Q: What does r²SCAN+rVV10 give for non-crystalline Ta21.3Si6.5Pb3.1O69.2 (remark: a learned potential made the glass)?
A: The harmonic specific heat at 500 K is 0.372 kJ/(kg K) and the harmonic specific heat at 600 K is 0.387 kJ/(kg K).

Task: estimate the r²SCAN+rVV10 result for non-crystalline SiC4.263 (mass density 2.140 g cm⁻³) (remark: a learned potential made the glass).
Answer: harmonic specific heat at 100 K 0.176 kJ/(kg K), harmonic specific heat at 150 K 0.339 kJ/(kg K), harmonic specific heat at 200 K 0.498 kJ/(kg K), harmonic specific heat at 250 K 0.644 kJ/(kg K), harmonic specific heat at 300 K 0.774 kJ/(kg K) and harmonic specific heat at 400 K 0.985 kJ/(kg K)

Q: What does r²SCAN+rVV10 give for non-crystalline antimony-tellurium-selenium (10 at.% Sb, 21 at.% Te and 69 at.% Se) (remark: a learned potential made the glass)?
A: The harmonic specific heat at 100 K is 0.206 kJ/(kg K), the harmonic specific heat at 150 K is 0.235 kJ/(kg K), the harmonic specific heat at 200 K is 0.247 kJ/(kg K), the harmonic specific heat at 250 K is 0.254 kJ/(kg K), the harmonic specific heat at 300 K is 0.258 kJ/(kg K) and the harmonic specific heat at 400 K is 0.262 kJ/(kg K).

Q: What does DFT-r2SCAN give for amorphous tungsten-zirconium-tantalum (60 at.% W, 26 at.% Zr and 14 at.% Ta) (remark: a learned potential made the glass)?
A: The harmonic specific heat at 100 K is 0.114 kJ/(kg K), the harmonic specific heat at 150 K is 0.135 kJ/(kg K), the harmonic specific heat at 200 K is 0.144 kJ/(kg K), the harmonic specific heat at 250 K is 0.148 kJ/(kg K), the harmonic specific heat at 300 K is 0.151 kJ/(kg K) and the harmonic specific heat at 400 K is 0.153 kJ/(kg K).

Q: What does r²SCAN+rVV10 give for non-crystalline La21.4Zr15.5O63.1 (remark: a learned potential made the glass)?
A: The harmonic specific heat at 500 K is 0.426 kJ/(kg K) and the harmonic specific heat at 600 K is 0.436 kJ/(kg K).

Task: estimate the r²SCAN+rVV10 result for non-crystalline silicon-tellurium-selenium (12 at.% Si, 82 at.% Te and 6 at.% Se) (remark: a learned potential made the glass).
Answer: harmonic specific heat at 500 K 0.218 kJ/(kg K) and harmonic specific heat at 600 K 0.219 kJ/(kg K)

Q: What does r²SCAN+rVV10 give for non-crystalline Al14.3Hf10.7Si10.7O64.3 (remark: a learned potential made the glass)?
A: The harmonic specific heat at 500 K is 0.575 kJ/(kg K) and the harmonic specific heat at 600 K is 0.604 kJ/(kg K).

Q: What does r²SCAN+rVV10 give for non-crystalline Si26.8Ca12.6O49.7N10.9 (remark: a learned potential made the glass)?
A: The harmonic specific heat at 500 K is 0.920 kJ/(kg K) and the harmonic specific heat at 600 K is 0.973 kJ/(kg K).

Task: estimate the r²SCAN+rVV10 result for non-crystalline Zn30.2Ge8.4In5.8O55.7 (remark: a learned potential made the glass).
Answer: harmonic specific heat at 100 K 0.222 kJ/(kg K), harmonic specific heat at 150 K 0.313 kJ/(kg K), harmonic specific heat at 200 K 0.381 kJ/(kg K), harmonic specific heat at 250 K 0.432 kJ/(kg K), harmonic specific heat at 300 K 0.469 kJ/(kg K) and harmonic specific heat at 400 K 0.517 kJ/(kg K)

Q: What does r²SCAN+rVV10 give for amorphous Si63Mg24B13 oxide (remark: a learned potential made the glass)?
A: The harmonic specific heat at 500 K is 1.02 kJ/(kg K) and the harmonic specific heat at 600 K is 1.08 kJ/(kg K).

Task: estimate the r²SCAN+rVV10 result for amorphous Al95Hf5 oxide (remark: a learned potential made the glass).
Answer: harmonic specific heat at 500 K 0.891 kJ/(kg K) and harmonic specific heat at 600 K 0.938 kJ/(kg K)

Task: estimate the r²SCAN+rVV10 result for non-crystalline B0.118C0.882:H (15 at.% H, mass density 2.943 g cm⁻³) (remark: a learned potential made the glass; the glass is under strong stress).
Answer: harmonic specific heat at 500 K 1.34 kJ/(kg K) and harmonic specific heat at 600 K 1.55 kJ/(kg K)

Q: What does DFT-r2SCAN give for amorphous Fe79B8P7Co6 (remark: a learned potential made the glass)?
A: The harmonic specific heat at 500 K is 0.468 kJ/(kg K) and the harmonic specific heat at 600 K is 0.474 kJ/(kg K).

Q: What does r²SCAN+rVV10 give for amorphous Sn70Si30 oxide (remark: a learned potential made the glass)?
A: The harmonic specific heat at 100 K is 0.174 kJ/(kg K), the harmonic specific heat at 150 K is 0.260 kJ/(kg K), the harmonic specific heat at 200 K is 0.330 kJ/(kg K), the harmonic specific heat at 250 K is 0.384 kJ/(kg K), the harmonic specific heat at 300 K is 0.426 kJ/(kg K) and the harmonic specific heat at 400 K is 0.484 kJ/(kg K).

Q: What does r²SCAN+rVV10 give for non-crystalline La24Ga16O60 (remark: a learned potential made the glass)?
A: The harmonic specific heat at 100 K is 0.185 kJ/(kg K), the harmonic specific heat at 150 K is 0.259 kJ/(kg K), the harmonic specific heat at 200 K is 0.312 kJ/(kg K), the harmonic specific heat at 250 K is 0.349 kJ/(kg K), the harmonic specific heat at 300 K is 0.375 kJ/(kg K) and the harmonic specific heat at 400 K is 0.406 kJ/(kg K).

Task: estimate the r²SCAN+rVV10 result for non-crystalline Hf21.1Y5.6Zr5.6Mg2.8O64.8 (remark: a learned potential made the glass).
Answer: harmonic specific heat at 100 K 0.133 kJ/(kg K), harmonic specific heat at 150 K 0.202 kJ/(kg K), harmonic specific heat at 200 K 0.256 kJ/(kg K), harmonic specific heat at 250 K 0.295 kJ/(kg K), harmonic specific heat at 300 K 0.324 kJ/(kg K) and harmonic specific heat at 400 K 0.360 kJ/(kg K)